orthorhombic SrGa2S4 (No. 66) (calculated at 600 K) was studied in DFT-r2SCAN, where its lattice thermal conductivity equals 1.9 W/(m K), its isotopically pure lattice thermal conductivity equals 1.9 W/(m K), its lattice thermal conductivity in 100 nm grains equals 1.5 W/(m K), its lattice thermal diffusivity equals 1.1 mm²/s, its isochoric heat capacity equals 1.69 MJ/(m³ K) and its heat capacity weighted anharmonic linewidth percent of frequency equals 5.0.

Within DFT-r2SCAN, orthorhombic SrPbGeO4 (No. 19) (calculated at 600 K) is found to have a lattice thermal conductivity (a) of 0.94 W/(m K), a lattice thermal conductivity (b) of 0.91 W/(m K) and a lattice thermal conductivity (c) of 1.0 W/(m K).

Within DFT-r2SCAN, rhombohedral RbCrSe2 (No. 160) (calculated at 300 K) is found to have a lattice thermal conductivity (a) of 5.4 W/(m K), a lattice thermal conductivity (b) of 5.4 W/(m K) and a lattice thermal conductivity (c) of 2.5 W/(m K).

Within DFT-r2SCAN, tetragonal Ti5Te4 (No. 87) (calculated at 300 K) (remark: These force constants put the top of the spectrum at 262 cm⁻¹, where frozen waves give 276, so the fit is doubtful) is found to have a lattice thermal conductivity (a) of 2.7 W/(m K), a lattice thermal conductivity (b) of 2.7 W/(m K) and a lattice thermal conductivity (c) of 3.1 W/(m K).